1. Sn$_{2}$HfZrO$_{6}$ (Fm-3m): PBEsol cell volume 556.4 Å³, number of formula units Z 4
2. Bi2Te3-type In2Te3 (R-3m): rev-vdW-DF2 volume of the unit cell (hexagonal axes, 15 atoms) 461.7 Å³, volume per atom 30.78 Å³
3. Co$_{3}$Pt$_{2}$Ga$_{8}$ (Cmmm): PBEsol volume of the conventional unit cell (26 atoms) 383.8 Å³
4. ordered Mg$_{0.25}$Cd$_{0.75}$Se$_{0.25}$Te$_{0.75}$ (Pm): r2SCAN volume of the unit cell 264.9 Å³, number of atoms in the cell 8
5. TiAl3-type Pd$_{3}$In: LDA unit cell volume 122.1 Å³, number of atoms in the cell 8, volume per atom 15.27 Å³
6. niobium disilicide (P2$_{1}$/m): PBEsol cell volume 88.44 Å³, number of formula units Z 2
7. YPd$_{4}$Cu$_{2}$Si (R-3m): r2SCAN volume of the conventional unit cell (hexagonal axes, Z = 3) 365.3 Å³
8. Ta$_{2}$NiRhB$_{2}$ (Pmn2$_{1}$): r2SCAN unit cell volume 138.6 Å³, number of formula units Z 2, volume per atom 11.55 Å³
9. Co$_{3}$TiS$_{5}$ (P-3m1): r2SCAN+rVV10 unit-cell volume (Z = 8) 1100 Å³
10. GdHfRh$_{2}$ (Fm-3m): r2SCAN cell volume (Z = 4) 298.7 Å³, volume per atom 18.67 Å³
11. CaPtIn$_{3}$ (Pnma): r2SCAN unit cell volume 473.2 Å³, number of atoms in the cell 20
12. Ga4As3P (Pmm2): r2SCAN cell volume V 176.6 Å³, number of formula units Z 1
13. Ba2FeSbO6 (P4/mmm): HSE06 cell volume (10 atoms) 132.9 Å³
14. Th4MoReC4 (Cm): r2SCAN unit cell volume (Z = 2) 372.0 Å³
15. Ge$_{2}$BiSb$_{3}$Te$_{8}$ (Pm): r2SCAN unit cell volume (14 atoms) 442.9 Å³
16. AgHg$_{2}$GaSe$_{2}$S$_{2}$ (Fmm2): r2SCAN+D3(BJ) cell volume V (32 atoms) 798.7 Å³, volume per atom 24.96 Å³